crystal; method; result
Cu(100) grown on ScAs(100); r2SCAN+rVV10; "work of separation 2.03 J/m^2; shortest interfacial contact distance 2.49 Å; ΔΦ (film relative to the substrate) 0.338 eV"
ZnO(101̄0) grown on Cu₂CdSiS₄(110); r2SCAN+rVV10; "work of separation 0.775 J/m^2; shortest interfacial contact distance 2.00 Å; interfacial dipole 0.0905 eV"